1. coesite (SiO2) [C2/c, no. 15], electron carriers: HSE06 + spin-orbit coupling Seebeck coefficient at 300 K (doping 1e+18 per cm³) -396 μV/K, Seebeck coefficient at 300 K (doping 1e+19 per cm³) -206 μV/K, Seebeck coefficient at 300 K (doping 1e+20 per cm³) -65 μV/K
2. WTe2 [P-6m2]: r2SCAN+rVV10 shifted to the HSE06 gap refractive index at 589 nm (across c) 4.83, refractive index at 589 nm (along c) 3.66
3. BaLaCoNbO6 [P1, no. 1]: r2SCAN+U shifted to the HSE06 gap refractive index at 589 nm (at 22° from c) 2.24, refractive index at 589 nm (at 37° from a) 2.25, refractive index at 589 nm (at 65° from b) 2.27
4. ScNiC2 [Amm2, no. 38]: r2SCAN formation energy -0.4 eV per atom